First-principles data

PBEsol gives La2Pd [R-3m] a volume of the unit cell (hexagonal axes) of 270.1 Å³ and a number of atoms in the cell of 9.

r2SCAN+rVV10 gives zirconium monotelluride (ZrTe) [P-6m2] a volume of the unit cell (Z = 1) of 47.96 Å³ and a volume per atom of 23.98 Å³.

r2SCAN predicts that BaBi2B2O7 [R32] has a volume of the unit cell (hexagonal axes, 36 atoms) of 522.1 Å³.

rev-vdW-DF2 predicts that W4S3Se5 [P3m1] has a volume of the unit cell of 238.1 Å³, a number of formula units Z of 1 and a volume per atom of 19.84 Å³.

r2SCAN predicts that MgAg3In3 [R-3] has a volume of the unit cell (hexagonal axes) of 932.0 Å³ and a number of atoms in the cell of 42.

r2SCAN predicts that chalcopyrite In0.5Ga0.5P [I-42d] has a volume of the unit cell (16 atoms) of 365.1 Å³.

optB88-vdW predicts that 2H-tungsten diselenide has a volume of the unit cell (Z = 2) of 129.0 Å³.

r2SCAN predicts that Sm3Sb5O12 [I-43m] has a volume of the unit cell of 1310 Å³ and a number of atoms in the cell of 80.

r2SCAN gives CsCl-type RhIn [Pm-3m] a volume of the unit cell (2 atoms) of 32.90 Å³ and a volume per atom of 16.45 Å³.

SevenNet-0 (machine-learned potential) gives Li2MgAg4Cd [C2/m] a volume of the unit cell of 286.0 Å³, a number of formula units Z of 2 and a volume per atom of 17.88 Å³.

r2SCAN+rVV10 predicts that TlAg2ICl2 [P21/m] has a volume of the unit cell of 334.4 Å³ and a number of atoms in the cell of 12.

r2SCAN predicts that lanthanum fluoride sulfide (LaSF) [P63/mmc] has a volume of the unit cell of 117.8 Å³ and a number of atoms in the cell of 6.

r2SCAN gives Pd3Ag2Zn [P4/mmm] a volume of the unit cell of 92.16 Å³ and a number of atoms in the cell of 6.

r2SCAN+rVV10 gives zirconium diselenide (ZrSe2) [R-3m] a volume of the unit cell (hexagonal axes) of 237.9 Å³, a number of atoms in the cell of 9 and a volume per atom of 26.43 Å³.

PBEsol predicts that CaPtCuGa2 [P4/nmm] has a volume of the unit cell of 180.1 Å³ and a number of atoms in the cell of 10.

PET-OMat-S (machine-learned potential) gives TiGaAl [I41/amd] a volume of the unit cell of 381.8 Å³ and a number of formula units Z of 8.